{"formula": "monoclinic ordered TiRhSb₀.₅As₀.₅", "sg": "No. 6", "case": "As vacancy (V_As), site 1b at 0.62 0.5 0.37", "xc": "r2SCAN with HSE06 band edges", "remark": "further charges may be stable", "zero-phonon line (ZPL) for electron capture at q = 0 [eV]": 0.79, "Franck–Condon relaxation energy on electron trapping by the 0 charge state [eV]": 0.13, "avg. phonon energy (e⁻ capture at q = 0) [meV]": 22, "Huang–Rhys factor (lower bound) for electron capture in the 0 charge state": 5.9, "classical nonradiative multiphonon (NMP) barrier for electron capture in charge state 0 [eV]": 0.81, "Eem (radiative e⁻ capture, initial charge 0) [eV]": 0.66}
{"formula": "orthorhombic Ti₄Nb₄Ru", "sg": "No. 69", "xc": "DFT (r2SCAN)", "average QTAIM atomic volume of Ti [Å3]": 12.1, "average QTAIM atomic volume of Nb [Å3]": 19.7, "average QTAIM atomic volume of Ru [Å3]": 24.9}
{"formula": "cadmium diarsenide (100) [I4₁22] deposited on indium phosphide (111)A [F-43m], fit 2", "xc": "r2SCAN+rVV10", "work of interfacial separation [J/m^2]": 0.867, "minimum interfacial distance [Å]": 2.29, "dipole-induced potential shift at the interface [eV]": -1.03}
{"formula": "tetragonal Zn₄Sb₂Te₃ (001)", "sg": "No. 141", "xc": "r2SCAN+rVV10", "surface energy per unit area [J/m^2]": 0.56}
{"formula": "aluminum arsenide/InₓAl₁₋ₓP (x = 0.5625) interface, strained to AlP₀.₆₈₇₅Sb₀.₃₁₂₅ (001)", "xc": "HSE06 with spin–orbit coupling", "valence band offset ΔEv (positive if lower in In₀.₅₆₂₅Al₀.₄₃₇₅P) [eV]": 0.161, "calculated band gap Eg of AlAs [eV]": 1.966, "calculated band gap Eg of In₀.₅₆₂₅Al₀.₄₃₇₅P [eV]": 2.191}
{"formula": "tetragonal La₃Cd₂", "sg": "No. 139", "xc": "DFT (PBEsol)", "lowest optical phonon frequency at Γ (imaginary shown as negative) [cm⁻¹]": 42.40}
{"formula": "tetragonal Cs₅AgO₂Te", "sg": "No. 123", "xc": "DFT (PBEsol)", "remark": "doubtful", "directionally averaged hole effective mass (harmonic mean) [m_0]": 1.568}
{"formula": "monoclinic Zn₂SnSi₂O₈", "sg": "No. 12", "case": "neutral antisite Zn on the Si sublattice (Zn_Si), 26-atom cell", "xc": "DFT (r2SCAN)", "remark": "doubtful: the moment doesn't fit the electron count, so bands are partly filled on this k-mesh", "total magnetization of the cell [Bohr magnetons]": 1.5, "largest atomic spin magnetic moment [Bohr magnetons]": 0.265}
{"formula": "Ba2RhPdGa", "sg": "P4/nmm", "case": "neutral Pd-on-Ga antisite, 30-atom cell, from the pure elements", "xc": "OFR2", "remark": "doubtful: it includes the strain energy of another functional's geometry", "formation energy [eV]": 1.61}
{"formula": "tetragonal cobalt thiogallate", "sg": "No. 82", "case": "neutral Ga vacancy (V_Ga), site 2c at 0 0.5 0.25, Ga-rich", "xc": "DFT (r2SCAN)", "formation energy without structural relaxation [eV]": 5.22, "change in net magnetisation [Bohr magnetons]": 1}
{"formula": "trigonal MnCo₃Ga₂", "sg": "No. 164", "case": "neutral antisite Co on the Ga sublattice (Co_Ga) (site 1 of 3), 36-atom cell", "xc": "DFT (r2SCAN)", "mean density of states in a window of roughly ±0.4 eV centred on EF [states/eV per atom]": 0.600, "degree of spin polarisation around EF [%]": 4.88, "total magnetization of the cell [Bohr magnetons]": 35.77, "largest atomic spin magnetic moment [Bohr magnetons]": 3.248}
{"formula": "triclinic C₄H₁₁B₁₀ClNO₃Re", "sg": "No. 1", "xc": "r2SCAN+rVV10", "average QTAIM atomic volume of Cl [Å3]": 32.9}